Calculated properties

Formula	Symmetry	System	Method	Result
TaRu2RhAl2	P4mm	-	PET-OMat-S (machine-learned potential)	elastic stiffness constant C44 92.18 GPa; Voigt-Reuss-Hill Poisson ratio ν_VRH 0.296; polycrystalline P-wave velocity 5.660 km/s; polycrystalline transverse sound velocity 3.045 km/s; Debye temperature derived from elastic moduli 414.8 K
Al₄ZrTiO₁₀	Amm2	-	PBEsol+DMFT	calculated band gap 4.1 eV
monoclinic hafnium dioxide	-	Sc–Sr complex (ScHf–SrHf)	r2SCAN	metastable (2−/3−) defect level above the top of the valence band 0.97 eV
RaUO₄	Pbcm	-	r2SCAN	calculated band gap 2.4 eV